First-principles data

[HSE12s] MgYIr2In2 (P-3m1): volume of the conventional unit cell (6 atoms) = 117.9 Å³
[r2SCAN meta-GGA] rubidium hexaboride (RbB6) (Pm-3m, #221): volume of the conventional unit cell = 77.70 Å³, number of atoms in the cell = 7
[DFT (PBE)] ordered Al0.75Ga0.25P0.5As0.5 (Fmm2, #42): volume of the conventional unit cell = 710.0 Å³, number of atoms in the cell = 32, volume per atom = 22.19 Å³
[r2SCAN meta-GGA] ordered Ba0.5Sr0.5Ge0.5Si1.5 (Pnma, #62): volume of the conventional unit cell (24 atoms) = 666.5 Å³
[PET-OMat-S (machine-learned potential)] MnPtIn (P63/mmc, #194): volume of the conventional unit cell (6 atoms) = 105.3 Å³
[MEAM (force field)] MnFe3 (Pmma, #51): volume of the conventional unit cell (Z = 2) = 94.65 Å³
[HSE06 hybrid DFT] Cs2PoF6 (P31c, #159): volume of the conventional unit cell = 411.7 Å³, number of atoms in the cell = 18
[r2SCAN+U] double perovskite Sr2CoUO6: volume of the conventional unit cell (20 atoms) = 276.8 Å³